Computed values

At the r2SCAN+rVV10 level, HfThO4 (I4_1/amd, No. 141) shows a net magnetic moment of 0.00 μB per formula unit.

According to r2SCAN+D4, NbSeBr (R3m, No. 160) has a net magnetic moment of 0.00 μB per formula unit.

According to DFT (r2SCAN), Y2NiGa (Amm2) has a net magnetic moment of 0.00 μB per formula unit.

At the DFT (r2SCAN) level, RuBaO2N (Imma, No. 74) shows a net magnetic moment of 0.00 μB per formula unit.

According to DFT (PBEsol), CuMoO4 (Cmcm) (remark: other calculations of this phase find no net moment) has a net magnetic moment of 1.00 μB per formula unit.

According to r2SCAN+D4, BrCl (bromine chloride) (P3_121, No. 152) has a net magnetic moment of 0.00 μB per formula unit.

At the B3LYP level, La3Si2 (P4/mbm, No. 127) shows a net magnetic moment of 0.00 μB per formula unit.

According to hybrid DFT (HSE06), KScO2 (R-3m) has a net magnetic moment of 0.00 μB per formula unit.

At the r2SCAN+D4 level, WSe4 (Cm, No. 8) shows a net magnetic moment of 0.00 μB per formula unit.

According to DFT (r2SCAN), Sr2InRuO6 (C2/m) has a net magnetic moment of 0.00 μB per formula unit.

At the DFT (r2SCAN) level, Sn3FeMn2 (Cmmm, No. 65) shows a net magnetic moment of 0.00 μB per formula unit.

According to HSEsol, Mn3WO6 (R-3) (remark: not the ground state) has a net magnetic moment of 15.0 μB per formula unit.